r2SCAN run on BaAg3Al5 (Cmcm, orthorhombic) finished: R at λ = 450 nm = 65 %, R at λ = 550 nm = 61 %, R at λ = 633 nm = 59 %, R at λ = 650 nm = 58 %
r2SCAN run on Pd8AgAs2 (C2/m, monoclinic) finished: R at λ = 450 nm = 53 %, R at λ = 550 nm = 55 %, R at λ = 633 nm = 57 %, R at λ = 650 nm = 57 %
r2SCAN+U run on PrMn7O12 (C2/m) finished: R at λ = 450 nm = 13 %, R at λ = 550 nm = 11 %, R at λ = 633 nm = 11 %, R at λ = 650 nm = 13 %
r2SCAN run on HfZrZn2Ga (Amm2, orthorhombic) finished: R at λ = 450 nm = 49 %, R at λ = 550 nm = 49 %, R at λ = 633 nm = 51 %, R at λ = 650 nm = 51 %
r2SCAN run on Hf7Co2Sn2 (Imm2, orthorhombic) finished: R at λ = 450 nm = 48 %, R at λ = 550 nm = 51 %, R at λ = 633 nm = 53 %, R at λ = 650 nm = 54 %
r2SCAN run on CeNi2Al3 (P6/mmm, hexagonal) finished: R at λ = 450 nm = 48 %, R at λ = 550 nm = 42 %, R at λ = 633 nm = 47 %, R at λ = 650 nm = 49 %
r2SCAN run on YNi2Al2 (I4/mmm, tetragonal) finished: R at λ = 450 nm = 44 %, R at λ = 550 nm = 59 %, R at λ = 633 nm = 63 %, R at λ = 650 nm = 63 %
r2SCAN run on cubic Laves phase GdRh2 finished: R at λ = 450 nm = 61 %, R at λ = 550 nm = 61 %, R at λ = 633 nm = 71 %, R at λ = 650 nm = 71 %